Computed values

AuCr2SbO4 [P3, trigonal] by r2SCAN+U+rVV10 → unit-cell volume 332.9 Å³, number of atoms in the cell 24, volume per atom 13.87 Å³
AgPtCu [P4/nmm, tetragonal] by r2SCAN-L → cell volume 89.89 Å³, number of formula units Z 2
Ta2NiS5 [Cmcm, orthorhombic] by r2SCANh → unit cell volume (Z = 4) 664.0 Å³
ramsdellite TiO2 [Pnma] by MACE-MPA-0 (machine-learned potential) → unit cell volume (Z = 4) 142.8 Å³
beta-NaFeO2-type LiGaSe2 by LAK → unit cell volume (16 atoms) 388.2 Å³
Cs2MgCrH6 [P-3m1, trigonal] by HSE06 → cell volume V 176.8 Å³, number of formula units Z 1
LaVO3 [C2/m, monoclinic] by r²SCAN → conventional cell volume 240.2 Å³, number of formula units Z 4
orthorhombic LaYO3 [Pnma, orthorhombic] by PBEsol → volume of the conventional unit cell (Z = 4) 299.0 Å³
AlBr3 [P21/c] by r²SCAN → cell volume V (Z = 4) 568.0 Å³
BaB6 [Pm-3m, cubic] by r2SCAN+rVV10 → conventional cell volume (Z = 1) 77.35 Å³
Mg2Be3Se4Te [Imm2, orthorhombic] by PBEsol → unit cell volume (20 atoms) 427.8 Å³
MgCu3B [Amm2] by HISS → cell volume 126.7 Å³, number of atoms in the cell 10
Mg2RhAl [P6_3/mmc, hexagonal] by PBEsol → volume of the conventional unit cell (8 atoms) 138.7 Å³
Ba7Bi3O2 [I4/mmm, tetragonal] by r2SCAN+rVV10 → volume of the unit cell 835.0 Å³, number of atoms in the cell 24
Rb3SbTe4 [I-43m, cubic] by r²SCAN → volume of the unit cell (16 atoms) 695.3 Å³, volume per atom 43.45 Å³
Ba2Sc2(B2O5)(BO3)2 [C2/c, monoclinic] by r²SCAN → unit cell volume 923.4 Å³, number of formula units Z 4